DFT results

Q: What does DFT (r2SCAN) give for Ra2ScPaO6 (Fm-3m)?
A: The atomic volume is 16.1 Å^3/atom.

Task: estimate the r2SCAN+rVV10 result for La$_4$Nb$_3$VO$_{16}$ (P$\bar{4}$, No. 81).
Answer: atomic volume 13.9 Å^3/atom